Compound; Space group; Case; Theory; Remark; Result
MgAl2Se4; R-3m, No. 166; Se on the Al site (Se_Al); r2SCAN+rVV10 with HSE06 band edges; further charges may be stable; "number of unpaired electrons in the +1 charge state 0.00; number of unpaired electrons in the 0 charge state 1; number of unpaired electrons in the -1 charge state 0.00; number of unpaired electrons in the -3 charge state 0.00"
NbTi2InB; P4/mmm, No. 123; -; PBEsol; without LO-TO splitting; highest-frequency Γ mode without LO–TO splitting 698 cm-1
RbBaRhF6; F-43m, No. 216; -; MS2; doubtful: it includes the strain energy of another functional's geometry; heat of formation -2.6 eV per atom
A15 wolfram; -; +1% uniaxial strain along [110]; MACE-MPA-0 (machine-learned potential); -; frequency of the lowest Γ-point optical mode (negative values denote imaginary frequencies) 70.39 cm-1
NbGe; Cmcm, No. 63; -; r2SCAN; -; "Wulff-shape surface energy Σγ_hkl A_hkl/ΣA_hkl 0.82 J/m^2; percentage of total facet area from the dominant form in the equilibrium morphology 76.6 %; flatness of the equilibrium crystal shape 1.05; elongation of the equilibrium morphology 1.28; sphericity of the Wulff shape 0.87; energy of formation for a particle 5 nanometres in size -0.155 eV per atom"
Gd4Al4O11; Pm, No. 6; -; r2SCAN; -; "shear modulus G 113 GPa; tensile modulus 280 GPa"
Ca2Mg3Pd4; Cmce; -; r2SCAN; -; "interband ε_2 at 0.5 eV 132; interband ε_2 at 0.75 eV 65; interband ε_2 at 1 eV 34; interband ε_2 at 1.25 eV 25; interband ε_2 at 1.5 eV 17; interband ε_2 at 2 eV 10"
Ba2SrPoO6; R-3; -; r2SCAN; -; "electric field gradient V_zz at Ba 6.45 ×10²¹ V/m²; Ba quadrupolar asymmetry parameter η_Q 0.00; Ba NQCC (absolute value) 36.8 MHz; highest Ba NQR frequency 18.4 MHz; electric field gradient V_zz at Sr 2.82 ×10²¹ V/m²; Sr quadrupolar asymmetry parameter η_Q 0.00"
Y2CdGe2; P4/mbm, No. 127; holes; HSE06 + spin-orbit coupling; -; "600 K Seebeck coefficient when doped to 1e+18 carriers per cubic centimeter 1 μV K⁻¹; 600 K Seebeck coefficient when doped to 1e+19 carriers per cubic centimeter 1 μV K⁻¹; 600 K Seebeck coefficient when doped to 1e+20 carriers per cubic centimeter 1 μV K⁻¹; 600 K Seebeck coefficient when doped to 1e+21 carriers per cubic centimeter 2 μV K⁻¹"
C19H13ClN2O2; P-1, No. 2; -; HSE06; -; "calculated smallest direct gap 2.11 eV; calculated E_g (with SOC) 2.07 eV"
Cu2HgO; I41/amd, No. 141; -; HSE06; -; calculated bandgap energy 1.6 eV
Ca3AgAu4; P4/mmm; -; r2SCAN; -; "Ag 4d PDOS per atom integrated over occupied states 9.9; barycentre of the filled part of the Ag 4d band referenced to the Fermi energy -4.56 eV; Au 5d PDOS per atom integrated over occupied states 9.8; barycentre of the filled part of the Au 5d band referenced to the Fermi energy -4.65 eV"
vanadium trifluoride (VF3); C2/c, No. 15; (100)-oriented surface, terminated by half a layer of F, with F and V beneath, from the bulk band edges; HSE06; -; surface ionization potential (IP) 8.3 eV
ferric orthophosphate (FePO4); P21/c, No. 14; -; HSE06; -; calculated bandgap energy 4.4 eV
LiPdIn2; Fm-3m; -; r2SCAN; -; phonon energy ħω below which 50% of the resistivity ρ(77 K) arises 7.5 meV
Ca5Si2As6; Pbam, No. 55; -; r2SCAN; -; "elastic constant C44 30.9 GPa; elastic constant C55 25.1 GPa; elastic constant C66 43.7 GPa"
Ti5Ni4In; P4/m, No. 83; -; r2SCAN; -; "mean Ti Bader volume 11.1 Å^3; mean Ni Bader volume 17.3 Å^3; mean In Bader volume 20.6 Å^3"
La5YAu4Ag2; I4mm, No. 107; -; MACE-MPA-0 (machine-learned potential); -; cell volume per atom 27 Å³/atom
NaBiSn2Br8; P2/m; -; r2SCAN+rVV10 shifted to the HSE06 gap; -; "long-wavelength index of refraction 2.27; ion-clamped dielectric constant 5.15; n at 589 nm 2.48; birefringence Δn at long wavelengths 0.052; double refraction for 589 nm light 0.140; direct optical absorption onset E_onset at 1 μm⁻¹ 2.76 eV"
Mn2CoMg; F-43m; on the lattice of Mn2CoAl; PBEsol; doubtful; "mean NN distance 2.445 Å; average of the 8 shortest interatomic distances from the Mg site 2.445 Å"
Mo2O4(P2O7); Pc, No. 7; -; r2SCAN+U; -; "calculated smallest direct gap 2.75 eV; calculated E_g (with SOC) 2.56 eV"
KTaO3/Ca0.5Sr0.5ZrO3 grown on Ca0.5Pb0.5ZrO3(001); -; -; a dielectric-dependent hybrid + spin-orbit coupling; this method failed a lab check: barrier for electrons; CBM of Ca0.5Sr0.5ZrO3 relative to KTaO3 1.885 eV
La2ZnMnO6; P21/c, No. 14; -; r2SCAN+U shifted to the HSE06 gap; -; "principal refractive index at 589 nm (axis nearly normal to the ab plane) 2.38; refractive index for 589 nm light polarised parallel to the b-axis 2.39; RI at 589 nm (vibration direction 6° from a) 2.42"
Ti3Ni2Pd2As4; Pm, No. 6; -; HSE06; -; calculated bandgap energy 0.0 eV
WTiSiN; Pmm2, No. 25; -; optB88-vdW; -; heat of formation -0.5 eV per atom
Fe2Rh; Cmmm, No. 65; -; r2SCAN; -; on-site magnetic moment m_Rh 1.01 μB
CsGeTaS5; P-1; -; r2SCAN+rVV10; -; "Cs 5p PDOS per atom integrated over occupied states 6.0; Cs 5p-band center vs. VBM (occupied states) -7.18 eV; Ge 4s PDOS per atom integrated over occupied states 1.2; Ge 4s-band center vs. VBM (occupied states) -9.58 eV; Ge 4p PDOS per atom integrated over occupied states 2.2; Ta 5d PDOS per atom integrated over occupied states 3.5"
B4 zinc monoxide; -; Ag-In pair (Ag_Zn–In_Zn); PBE0; -; (1+/0) CTL above the VBM 1.14 eV
Sc6AsN5; P31m, No. 157; +1% biaxial strain in the (0001) plane, other dimensions held; SOGGA; -; "total energy per atom referenced to zero strain 2.718 meV atom⁻¹; average in-plane stress (tensile positive) 2.984 GPa"
MgAl2SiN4; Pnma, No. 62; -; r2SCAN+rVV10; -; "κ_lat along the a axis at 300 K from the phonon Boltzmann equation in r2SCAN 43.93 W m-1 K-1; r2SCAN lattice thermal conductivity κ_L in the b direction at 300 K from the phonon Boltzmann equation 53.81 W m-1 K-1; c-axis lattice thermal conductivity at 300 K from the Boltzmann transport equation with r2SCAN 49.81 W m-1 K-1; MFP below which phonons contribute 50% of κ_lat at 300 K (r²SCAN, BTE) 283.9 nm; isotopically pure average lattice thermal conductivity at 300 K (r2SCAN, BTE) 50.47 W m-1 K-1; four-phonon contribution to the total scattering rate of heat-carrying phonons at 300 K (BTE, r2SCAN) 5.9 %"
PrRu4Sb12; Im-3, No. 204; -; r2SCAN; -; "free-carrier plasma frequency 1.83 eV; rms Fermi velocity ⟨v_F²⟩^(1/2) 2.37 ×10⁵ m/s; ρ_0λ product 39.0 ×10⁻¹⁶ Ω m²"
SrLa5F17; P1, No. 1; holes; r2SCAN + spin-orbit coupling; -; "max. power factor/τ (T = 300 K) 7.5 ×10¹⁰ W/(m K² s); max. power factor/τ (T = 600 K) 10 ×10¹⁰ W/(m K² s); max. power factor/τ (T = 900 K) 9.8 ×10¹⁰ W/(m K² s)"